monoclinic In2N4ScY (C2/m); r2SCAN+D3(BJ)-ATM; E_form -1.04 eV per atom
monoclinic Ca4InIr (C2/c); DFT-r2SCAN; bare plasma frequency ωpl 2.24 eV; square root of the mean-square Fermi velocity 3.90 ×10⁵ m/s; bulk resistivity × electron mean free path 40.6 ×10⁻¹⁶ Ω m²; lowest plasma frequency ωp 2.08 eV; ħω_p (max) 2.43 eV; electrical resistivity times electron mean free path (ρ·λ) for transport along the best axis 35.4 ×10⁻¹⁶ Ω m²
orthorhombic Co2Ga3HgNi2 (Fmmm); MACE-MPA-0 (machine-learned potential); S-wave velocity of the polycrystalline material 1.982 km s⁻¹; Debye temperature ΘD from the average sound velocity 281.5 K
trigonal BaSb2Sr2 (P-3m1), electron carriers; HSE06 + spin-orbit coupling; Seebeck coefficient at 600 K and a carrier concentration of 1e+18 cm⁻³ -621 μV/K; Seebeck coefficient at 600 K and a carrier concentration of 1e+19 cm⁻³ -423 μV/K; Seebeck coefficient at 600 K and a carrier concentration of 1e+20 cm⁻³ -233 μV/K; Seebeck coefficient at 600 K and a carrier concentration of 1e+21 cm⁻³ -88 μV/K
tetragonal Ir2PtV3 (001) surface (P4/mmm), terminated by a half-occupied layer of Pt over V; DFT-r2SCAN; half the trace of the surface stress tensor (tensile positive) 0.9 N/m
P21/m MoTe2(001) on R-3 Y6WO12(11-20); r2SCAN+rVV10; minimum distance across the interface d_min 3.15 Å; interface dipole potential 0.52 eV
monoclinic HfTe3 (P21/m), Zr substitutional on Hf, 1-in-8 replacement; DFT-r2SCAN (remark: doubtful: it includes the strain energy of another functional's geometry); ΔE_sub -0.42 eV
Hf2TiNi2Pd2As4 (Pm); DFT-r2SCAN; average Bader volume per Hf atom 13.4 Å³; average Bader volume per Ti atom 10.6 Å³; average Bader volume per Ni atom 13.0 Å³; average Bader volume per Pd atom 17.8 Å³; average Bader volume per As atom 20.4 Å³
orthorhombic CaGe6Rh3 (Cmcm); DFT-r2SCAN; average Bader volume per Ca atom 14.5 Å³; average Bader volume per Rh atom 17.3 Å³; average Bader volume per Ge atom 19.2 Å³
cubic Bi2Pd3S2 (211) surface (I213), terminated by S over Bi; DFT-r2SCAN; work function 4.62 eV
Cd3Mn2Te5 (I-4m2); r2SCAN+rVV10; convex hull distance ΔE_hull 12 meV atom⁻¹; cohesion energy 2.87 eV per atom; mass per unit volume 5.45 g/cm³; heat of formation with spin-orbit effects included -0.517 eV per atom
tetragonal F6Li2Pt (P42/mnm); DFT-r2SCAN; low-frequency dielectric constant 5.7
Ca2GaGeN (P21/m), at 300 K; DFT-r2SCAN; median speed of the phonons responsible for heat conduction along the hardest heat-flow direction 2.0 km s⁻¹; median lifetime of phonons carrying heat along the worst-conducting direction 20 ps
AgCuSb2 (Amm2); DFT-PBEsol; bulk modulus 65 GPa
NiAs-type BaO (P63/mmc), +1.2% axial strain in the [1-100] direction; DFT-PBEsol; wavenumber of the lowest-lying optical phonon at the Brillouin zone centre (negative if imaginary) 81.00 cm-1; orientationally averaged electronic relative permittivity εr,∞ 4.657; mean long-wavelength refractive index 2.158; vs measured: unstrained BaO (Fm-3m): refractive index = 1.98 (at 589 nm, made by fusion); unstrained BaO (rock-salt, Fm-3m): electronic permittivity = 3.8
cubic Co3Cr (111) surface (Pm-3m), film 4.0 angstroms in thickness; PBEsol+DMFT; maximum long-time d-shell magnetic moment in the paramagnetic phase 0.830 μB; highest instantaneous on-site magnetic moment of the d electrons 2.376 μB; mass enhancement factor 1.839
Rb2ZnSn (Cmcm); DFT-r2SCAN; volume 39.6 Å^3/atom
trigonal H2Ni4O5 (P-3m1); r2SCAN+U+rVV10; bulk modulus 125 GPa
K2AgAuS2 (C2/m); DFT-PBEsol; S-wave velocity of the polycrystalline material 1.426 km s⁻¹; Debye temperature ΘD from the average sound velocity 159.1 K
orthorhombic ZnSO4·7H2O (P212121); DFT-PBEsol; E_form -1.22 eV per atom; vs measured: formation enthalpy = -3077 kJ/mol for ZnSO4(H2O)7 (orthorhombic)
tetragonal ordered BeSn0.5Si0.5P2 (I-4); r2SCAN+rVV10; elongation of the equilibrium morphology 1.05; flatness of the minimum-surface-energy crystal shape 1; weighted surface energy of the Wulff shape 1.28 J/m^2; ΔEf (5 nm particle) -0.180 eV per atom; area fraction of {001} facets in the Wulff shape 2.9 %
orthorhombic BrScTe (Pmmn); r2SCAN+rVV10; EFG tensor eigenvalue Vzz for Sc 1.55 ×10²¹ V/m²; η of the EFG at Sc 0.02; modulus of the scandium nuclear quadrupole coupling e²Qq/h 8.25 MHz; highest pure quadrupole resonance frequency of scandium 1.77 MHz; EFG tensor eigenvalue Vzz for Te 5.52 ×10²¹ V/m²; η of the EFG at Te 0.71
orthorhombic ordered HfTa0.5Nb0.5C2 (Pmm2); DFT-PBEsol; mass per unit volume 12.20 g/cm³; average distance from each atom to its closest neighbor 2.240 Å; unit-cell edge length a 3.190 Å; lattice constant b 4.528 Å; lattice parameter c 6.395 Å; ⟨dNN⟩ (Hf site, 6-fold coordination) 2.277 Å
tetragonal AlNi9Si2 (P4/mmm); DFT-r2SCAN; slope of ln(magnetic moment) vs. ln(volume) 1.32; bulk modulus 226 GPa